Calculations on orthorhombic TiVW₁₄ [Cmmm] with r2SCAN yield a hyperbolic window width of 0.00 eV and an interband ε_2 averaged over 800–2500 nm of 35.